InPd2SnBi in C2/m | r2SCAN | volume of the unit cell: 452.0 Å³ | number of atoms in the cell: 20 | volume per atom: 22.60 Å³
MnCoNi in P3m1 | PBEsol | volume of the unit cell (3 atoms): 30.59 Å³
MgPtCuIn in F-43m | rSCAN | volume of the unit cell: 260.1 Å³ | number of formula units Z: 4 | volume per atom: 16.26 Å³
Mg2CdSe2Te in Cmc21 | PET-OMat-S (machine-learned potential) | volume of the unit cell (24 atoms): 720.4 Å³
Ru3Si in Fm-3m | PBEsol | volume of the unit cell (16 atoms): 211.7 Å³
KOs2O6 in Fd-3m | PBEsol | volume of the unit cell (Z = 8): 1021 Å³
MgZn2O3 in I-4m2 | RPBE+D3 | volume of the unit cell: 149.0 Å³ | number of formula units Z: 2
InAlO3 in R3c | PBE | volume of the unit cell (hexagonal axes, 30 atoms): 317.7 Å³
HgIn2Se4 in Fd-3m | r2SCAN+rVV10 | volume of the unit cell (Z = 8): 1486 Å³ | volume per atom: 26.54 Å³
1T-TiSe2 in P-3m1 | rVV10 | volume of the unit cell (Z = 1): 67.65 Å³
rock salt SrSe in Fm-3m | SevenNet-l3i5 (machine-learned potential) | volume of the unit cell: 250.1 Å³ | number of formula units Z: 4 | volume per atom: 31.27 Å³
Y3SbTe2 in Immm | r2SCAN+rVV10 | volume of the unit cell (12 atoms): 350.2 Å³
tetragonal LaVO4 in I41/amd | PBEsol | volume of the unit cell: 359.2 Å³ | number of formula units Z: 4 | volume per atom: 14.96 Å³
RuNi3Si2 in P4mm | r2SCAN | volume of the unit cell: 69.66 Å³ | number of atoms in the cell: 6
Ba2In3Si in Amm2 | r2SCAN | volume of the unit cell: 402.8 Å³ | number of atoms in the cell: 12
Al2CTe in P-4m2 | PET-OMat-S (machine-learned potential) | volume of the unit cell (4 atoms): 76.40 Å³ | volume per atom: 19.10 Å³